DFT results

Task: estimate the PET-MAD, harmonic, at constant volume, on a structure that the potential relaxed and DFT didn't result for SrAlSbO4 (space group #2).
Answer: lattice specific heat Cv at 298 K (harmonic phonons, ML potential) 133.0 J/(mol K)

Task: estimate the a learned potential, harmonic, at constant volume, without any electrons' part, on a structure that the potential relaxed and DFT didn't result for Ce3SbAs2 (space group #71) (element: Sb).
Answer: lattice specific heat Cv at 298 K (harmonic phonons, ML potential) 145.2 J/(mol K)

Task: estimate the PET-MAD, harmonic, at constant volume, on a structure that the potential relaxed and DFT didn't result for Cu5Si3 (space group #11).
Answer: lattice specific heat Cv at 298 K (harmonic phonons, ML potential) 180.8 J/(mol K)

Q: What does a learned potential, harmonic, at constant volume, without any electrons' part, on a structure that the potential relaxed and DFT didn't give for Nb4Al4Si4C11 (space group #166)?
A: The lattice specific heat Cv at 298 K (harmonic phonons, ML potential) is 363 J/(mol K).